Computed values

Q: What does r2SCAN meta-GGA give for Mn3Pd4Cu [Fmmm]?
A: The magnetic moment is 0.00 μB/formula unit.

Task: estimate the r2SCAN meta-GGA result for HfMn6Ga2Sn4 [P6/mmm].
Answer: total magnetic moment per formula unit 20.46 μB